Simulation summary

With r2SCAN+U+rVV10, we obtain for MnGeBr4 (C2/m) a cell volume of 337.2 Å³, a number of atoms in the cell of 12 and a volume per atom of 28.10 Å³.